Co2Mn3Te6 in R-3 was studied in DFT-LDA (remark: another spin order may be lower), where its magnetic moment equals 8.88 μB per formula unit.
Within r2SCAN+U, Ni3Na2O5 in C2/m (remark: the magnetic order is undecided) is found to have a total magnetic moment per formula unit of 0.00 μB.
Heusler Rh2MnGe was studied in PW91, where its M_tot per f.u. equals 4.66 Bohr magnetons.
Ti5Ba2O9 in Pmm2 was studied in r2SCAN+U, where its magnetic moment equals 0.00 μB per formula unit.
Within r2SCAN meta-GGA, Pd3As in Pnma is found to have a magnetic moment of 0.00 μB per formula unit.
WCr7Sr8O32 in P1 was studied in r2SCAN meta-GGA, where its total spin moment per formula unit equals 0.00 μB.
Sc5Hf2B13 in Pm was studied in r2SCAN meta-GGA, where its net magnetic moment equals 0.00 μB per formula unit.
Within r2SCAN meta-GGA, ZnYLiAs2 in P3m1 is found to have a M_tot per f.u. of 0.00 Bohr magnetons.